DFT results

Within the study of a defect (r²SCAN, along one configuration coordinate), P<sub>S</sub> in ZnBe<sub>2</sub>S<sub>3</sub> (Cmc2<sub>1</sub>) is found to have a room-temperature width of the acceptor's emission band of 0.47 eV and a defect's Huang-Rhys factor of 9.4.